Calculations on BaCuScSe₃ (Cmcm) with DFT (r2SCAN) yield a volume of the unit cell of 579.1 Å³ and a number of formula units Z of 4.

With PET-OMAD-S (machine-learned potential), we obtain for defect chalcopyrite HgAl₂Te₄ a volume of the unit cell (14 atoms) of 442.4 Å³.

Calculations on Sc₂GeCl₂ (R3̄m) with r2SCAN+D4 yield a cell volume V (hexagonal axes, 15 atoms) of 338.9 Å³.

With DFT-PBEsol, we obtain for rock-salt TiN (Fm3̄m) a conventional cell volume (8 atoms) of 74.43 Å³.

With SCAN+rVV10, we obtain for InGaAl₂P₄ (P3m1) a unit cell volume of 171.7 Å³, a number of formula units Z of 1 and a volume per atom of 21.47 Å³.

Calculations on Tl2Sc3Te6 (C2/m) with r2SCAN+rVV10 yield a cell volume V of 716.3 Å³ and a number of atoms in the cell of 22.

With r2SCAN+rVV10, we obtain for CoIrS3 (Pna21) a volume of the unit cell of 292.2 Å³, a number of atoms in the cell of 20 and a volume per atom of 14.61 Å³.

With DFT-PBE, we obtain for Sr₂ZrSnS₆ (P3̄m1) a unit cell volume (10 atoms) of 251.9 Å³ and a volume per atom of 25.19 Å³.

With DFT (r2SCAN), we obtain for Ta2RuPdSn2 (P-4m2) a volume of the conventional unit cell of 118.4 Å³ and a number of atoms in the cell of 6.

With PET-OMat-S (machine-learned potential), we obtain for Mn₂FeSn (Cmcm) a volume of the unit cell (Z = 4) of 233.9 Å³.

Calculations on Ni₂MgSn (Fm3̄m) with DFT-PBE yield a unit cell volume of 236.0 Å³ and a number of atoms in the cell of 16.

Calculations on CaC2O2N2 (R3c) with r2SCAN+rVV10 yield a unit cell volume (hexagonal axes, 126 atoms) of 1357 Å³.